Calculated properties

With r2SCAN meta-GGA, we obtain for IrZr$_{5}$ in C2/m a mean Zr Bader volume of 20.0 Å3 and a mean Ir Bader volume of 27.3 Å3. Calculations on Al$_{2}$InGe$_{2}$ in P-3m1 with r2SCAN meta-GGA yield an In 5s PDOS at E$_{F}$ (states/eV/In atom) of 0.30, an In 5p PDOS at E$_{F}$ (states/eV/In atom) of 0.11, an Al 3p PDOS at E$_{F}$ (states/eV/Al atom) of 0.16, a Ge 4s PDOS at E$_{F}$ (states/eV/Ge atom) of 0.048 and a Ge 4p PDOS at E$_{F}$ (states/eV/Ge atom) of 0.38.